First-principles data

Formula  Symmetry  Functional  C_abs/V of a small sphere in water (400–700 nm) [μm²/μm³]  C_abs/V of a small sphere in water (700–1350 nm) [μm²/μm³]
tetragonal Sc-Hf-Al compound ScHfAl6  P4/mmm, tetragonal  r²SCAN  11  7.0
monoclinic La-Pd-Au compound La5Pd2Au5  C2/m, monoclinic  r²SCAN  25  6.0
cubic zirconium rhodium boride (ZrRh3B)  Pm-3m, cubic  r²SCAN  6.1  3.2
orthorhombic Mn2ZrBC  Cmcm, orthorhombic  r²SCAN  13  4.3
LaAm3N4  Cmmm  r²SCAN  15  12
orthorhombic Zr-Ir-Zn compound Zr2Ir2Zn  Immm, orthorhombic  r²SCAN  14  4.9
orthorhombic Sc-Pt-In compound Sc3PtIn2  Cmmm, orthorhombic  r²SCAN  16  5.5
SrAuAs2  Cmcm  r²SCAN  21  7.4
Zr2MoRu  P4/mmm  r²SCAN  13  5.3
cubic strontium silver nitride (Sr6Ag16N)  Im-3m, cubic  r²SCAN  37  5.1
orthorhombic calcium silver silicide (CaAgSi2)  Cmcm, orthorhombic  r²SCAN  15  9.9
tetragonal Hf-Ir compound HfIr2  I41/amd, tetragonal  r²SCAN  9.4  5.7
tetragonal Sr-Pd-Ga-Al compound Sr2Pd3Ga4Al  P-4m2, tetragonal  r²SCAN  30  4.2
hexagonal Ca-Pd-Au compound CaPd2Au3  P6/mmm, hexagonal  r²SCAN  20  6.4
monoclinic Sr-Ag-In compound Sr3Ag2In4  C2/m, monoclinic  r²SCAN  24  4.7
orthorhombic Y-Au-Zn compound YAu2Zn  Pnma, orthorhombic  r²SCAN  21  4.9